Computed values

With revPBE+D3(BJ)+SOC, we obtain for beta-Li3Sb a conventional cell volume (Z = 4) of 245.2 Å³. With r2SCAN+rVV10, we obtain for NaPbCu2Cl6 (P1) a conventional cell volume of 221.8 Å³ and a number of atoms in the cell of 10. Calculations on Ag7Te4 (P4332) with r2SCAN+rVV10 yield a conventional cell volume (Z = 4) of 1066 Å³. With DFT-r2SCAN, we obtain for Li2Al4NbVN8 (P21) a conventional cell volume of 705.9 Å³ and a number of formula units Z of 4.